Computed values

[AMSET without the carriers' screening of phonons (r2SCAN's bands fitted to HSE06's, with spin-orbit coupling)] Hg2GeTe4 (space group I-4), temperature: 600, bands: hse06, carriers: holes, doping: 19: Seebeck coefficient with 10¹⁹ holes per cm³ at 600 K by AMSET = 318 μV/K, peak power factor with holes at 600 K by AMSET = 12.8 μW/(cm K²), peak power factor with holes at 600 K by AMSET along the best axis = 13.2 μW/(cm K²), ratio of the best axis's peak power factor with holes at 600 K by AMSET to the worst axis's at that doping = 1.1, peak figure of merit with holes at 600 K for an assumed lattice = 0.48